First-principles data

| compound | symmetry | method | result |
|---|---|---|---|
| RhLiCs₂Cl₆ | P3̄m1 | r2SCAN+rVV10 | convex hull distance ΔE_hull 0.0 meV/atom; E_coh per atom 3.51 eV atom⁻¹; mass density 3.75 g cm⁻³ |
| Ir₂Ba₂S₅ | P2/c | DFT (r2SCAN) | theoretical minimum direct energy gap 1.11 eV |
| InIr₇ | Fm3̄m | PET-MAD-S 1.6 (machine-learned potential) | ΔH_f 0.04 eV atom⁻¹ |
| Cu2Ga2Se7Cl8 | C2/c | r2SCAN with spin–orbit coupling | bandgap (r2SCAN, SOC included) 1.76 eV |
| GaSe2 | Pm | r2SCAN+rVV10 | convex hull distance ΔE_hull 105 meV/atom; E_coh per atom 3.29 eV atom⁻¹; mass density 5.02 g cm⁻³ |
| Pt₃Ca₂Ge₄ | Cmce | DFT (r2SCAN) | Re(ε) at 633 nm -4.5; absorptive part ε_2 of the complex permittivity for 633 nm light 19 |
| MgZn5Te6 | P3m1 | MACE-MPA-0 (machine-learned potential) | lowest Γ-point phonon frequency excluding acoustic modes (imaginary reported as negative) 23.31 cm^-1 |
| In4GeS3 | Pmmn | hybrid DFT (HSE06) | theoretical band-gap energy (incl. SOC) 0.00 eV |
| Ag5Au6Ga | Cmmm | DFT (r2SCAN) | ħω_p (intraband, unscreened) 7.04 eV; minimum unscreened plasma energy over polarizations 6.80 eV; Q_LSP (−ε′/ε″) at 633 nm 3.2; solar absorptance of an opaque sample 19 %; daylight transmittance of a 10 nm film 48 %; hyperbolic window width 0.00 eV |
| NiMgAgF₆ | C2/c | r2SCAN+U | B_0 81 GPa |
| BiZrLaO₆ | P312 | SCAN | ΔH_f -2.66 eV atom⁻¹ |
| Pd₄Ac₃ | R3̄ | r2SCAN with the coupling to phonons | linear specific heat coefficient at the r2SCAN level 12.36 mJ/(mol K²) |